Calculated properties

When Fr6Te2SeS (P3, #143) is calculated with r2SCAN meta-GGA, the lowest optical phonon at the zone centre (negative if imaginary) is 31.75 cm⁻¹.
When BaCu$_{2}$Mg$_{2}$ (I4/mmm) ([001] axis strained uniaxially by -1.5%) is calculated with PET-OMat-S (machine-learned potential), the lowest optical phonon at the zone centre (negative if imaginary) is 91.14 cm⁻¹.